With r²SCAN, we obtain for NaLi₃Rh₂O₆ (C2/m) a N_4d(E_F) of Rh in states/(eV·Rh atom) of 0.96 and a N_2p(E_F) of O in states/(eV·O atom) of 0.26.